Computed values

According to r2SCAN+U, manganese uranate (MnUO4) [Imma] has a net moment per formula unit of 5.00 μB.

At the HSE06 level, Ge4O9Sr [P321] shows a net moment per formula unit of 0.00 μB.

According to SCAN+rVV10, MnMoO4 [C2/c] (remark: not the ground state) has a net moment per formula unit of 5.00 μB.

According to rev-vdW-DF2, MnSn [P213] (remark: another spin order may be lower) has a net moment per formula unit of 2.22 μB.

According to r2SCAN+rVV10, Al2LaO6Ti [P4/mmm] (remark: another spin order may be lower) has a net moment per formula unit of 1.0 μB.

According to r²SCAN, PtTi3 [Pm-3n] has a net moment per formula unit of 0.5 μB.

According to r²SCAN, B6Co21In2 [Fm-3m] has a net moment per formula unit of 28.92 μB.

At the HSE06 level, Ag16Al15S24SbSe8 [P1] shows a net moment per formula unit of 0.00 μB.

At the LDA level, MnCrGa2 [Fm-3m] (remark: another spin order may be lower) shows a net moment per formula unit of 4.15 μB.

At the r²SCAN level, double perovskite La2MgO6Zr shows a net moment per formula unit of 0.00 μB.

At the r2SCAN+rVV10 level, Y2SnSe [I41/amd] shows a net moment per formula unit of 0.00 μB.

According to r2SCAN+SOC, CrPt [P4/mmm] has a net moment per formula unit of 0.00 μB.

At the r²SCAN level, ClPrSe [P4/nmm] (remark: another spin order may be lower) shows a net moment per formula unit of 2.00 μB.

At the r²SCAN level, MoTi4 [I4/m] shows a net moment per formula unit of 0.00 μB.

At the r2SCAN+U level, CsFe(HPO4)F2 [C2221] shows a net moment per formula unit of 0.00 μB.

According to r²SCAN, K2NaAgF6 [Fm-3m] has a net moment per formula unit of 0.00 μB.